Calculated properties

Within r²SCAN, tetragonal Zr3S in I-4, #82 is found to have a V_zz at the S nucleus of 1.61 ×10²¹ V/m², an asymmetry parameter η of the S EFG tensor of 0.75, a magnitude of C_Q(S) of 2.70 MHz and a highest NQR transition frequency for S of 1.47 MHz.